{"formula": "V2MgO2F8", "sg": "C2/m, #12", "xc": "rev-vdW-DF2", "unit cell volume [Å³]": 369.8, "number of atoms in the cell": 26, "volume per atom [Å³]": 14.22}
{"formula": "Nb5Se2S2", "sg": "C2/m", "xc": "r²SCAN", "unit cell volume (Z = 2) [Å³]": 324.7}
{"formula": "Ni3Pd3Fe2", "sg": "Pmmm, #47", "xc": "MACE-MPA-0 (machine-learned potential)", "unit cell volume [Å³]": 104.6, "number of formula units Z": 1, "volume per atom [Å³]": 13.07}
{"formula": "AuCrS4", "sg": "P2/m", "xc": "r²SCAN", "unit cell volume [Å³]": 117.0, "number of atoms in the cell": 6}
{"formula": "Al2Cd2SiGeN6", "sg": "P1, #1", "xc": "PBEsol", "unit cell volume [Å³]": 140.4, "number of formula units Z": 1}
{"formula": "EuRbBr3", "sg": "Pnma, #62", "xc": "r²SCAN", "unit cell volume [Å³]": 763.2, "number of atoms in the cell": 20}
{"formula": "monoclinic WCaSr2O6", "xc": "r²SCAN", "unit cell volume [Å³]": 277.2, "number of atoms in the cell": 20}
{"formula": "TiYGe", "sg": "P4/nmm, #129", "xc": "MACE-MPA-0 (machine-learned potential)", "unit cell volume [Å³]": 125.4, "number of atoms in the cell": 6}